According to LDA, CdSr2I6 [P-31m] (at p = 1.5 GPa) (remark: without LO-TO splitting) has a highest-frequency Γ mode without LO–TO splitting of 161 cm^-1.
At the PBEsol level, Mo5MgTe8 [F-43m] (remark: without LO-TO splitting) shows a highest-frequency Γ mode without LO–TO splitting of 325 cm^-1.
According to HSE06, Ni2TaAl [P4/mmm] (remark: without LO-TO splitting) has a highest-frequency Γ mode without LO–TO splitting of 313 cm^-1.
At the rVV10 level, C14H10Sb4 [P-1] (remark: without LO-TO splitting) shows a highest-frequency Γ mode without LO–TO splitting of 3099 cm^-1.